Computed values

crystal  symmetry  system  method  remark  result
Y4Se5S  C2/m  -  r2SCAN+rVV10  -  enthalpy of formation -2.14 eV atom⁻¹
CrNi14Ga  P4/mmm  -  r²SCAN  -  nearest-neighbour Ni–Ni distance 2.45 Å; nearest-neighbour bond length d(Cr–Ni) 2.48 Å; nearest-neighbour bond length d(Ni–Ga) 2.48 Å
C2H4N4  P21/c  -  N12  -  average electron effective mass 2.60 m_0
Pt2InZn  Pmmm  -  MS0  -  atomic volume 15.5 Å³/atom
MgHgCd2S4  I-42m  -  r²SCAN  -  no 2.339; nc 2.348
chalcopyrite-type zinc tin antimonide  -  -  PET-OMat-S (machine-learned potential)  -  atomic volume 32.8 Å³/atom
URe2  Cmcm  -  r²SCAN  -  spectral reflectance R(λ) at 450 nm 61 %; spectral reflectance R(λ) at 550 nm 64 %; spectral reflectance R(λ) at 633 nm 64 %; spectral reflectance R(λ) at 650 nm 65 %
BaCuMnS3  Cmcm  -  r2SCAN + spin-orbit coupling  -  orbital contribution to the Cu magnetic moment with spins oriented along the a axis 0.016 μB; Cu orbital moment for magnetization along the b axis 0.015 μB
Li2Ba6Pb3(P4O13)2(P2O7)2  P-1  -  r2SCAN shifted to the HSE06 gap  -  direct absorption onset at α = 1 μm⁻¹ 5.88 eV; calculated optical absorption onset relative to Eg 0.39 eV; direct absorption onset at α = 10 μm⁻¹ 6.33 eV; α_direct at λ = 589 nm 0.00 per μm; ideal PCE at 0.5 μm absorber thickness (direct transitions only) 0.0 %
O (oxygen)  Cmcm  at p = 6 GPa  DFT-LDA  without LO-TO splitting  top zone-centre optical mode 1624 cm-1
4H-silicon carbide  P63mc  N_C-Si_C associate  r²SCAN  -  association energy (positive = bound) for (N_C-Si_C)^• from N_C^• + Si_C^× 0.04 eV
HfNb2Te6  P-31m  -  HSE06+D3(BJ)  -  mean density of states in a window of roughly ±0.4 eV centred on EF 0.456 states/eV per atom; shear modulus (VRH average) 40.33 GPa; Hill-averaged Young's modulus 96.58 GPa; max. Γ phonon freq. (computed cell) 258.1 cm-1; energy of mixing ΔE_mix (reference states: HfTe2 and NbTe2, both in space group P-3m1) 32.48 meV per atom; Poisson's ratio (Voigt–Reuss–Hill average) 0.197
LiPrO2  P21/c  N_O defect, 4e site (0.41, 0.24, 0.98)  r2SCAN with HSE06 band edges  -  no. of unpaired e⁻ (charge +3) 2; no. of unpaired e⁻ (charge +2) 1; no. of unpaired e⁻ (charge 0) 1; no. of unpaired e⁻ (charge -1) 0.00
YFeRuGe2  I-4m2  -  r²SCAN  metallic, and in good metals electrons carry most of the heat  Pugh's ductility index (B/G) 2.27; P-wave velocity VP 5.28 km/s; shear wave velocity 2.78 km/s; average elastic wave velocity vm 3.11 km/s; Debye temp. 360 K; minimum lattice thermal conductivity 0.91 W m⁻¹ K⁻¹
Cs7RbSn4Br6Cl18  Cmm2  -  r²SCAN  -  net spin moment 0.00 μB per atom
Sn2SiO4  P42/mbc  -  r2SCAN+rVV10  -  ρ 5.82 g/cm³; energy above the convex hull of competing phases 145 meV per atom; cohesive energy (E_coh) 5.31 eV atom⁻¹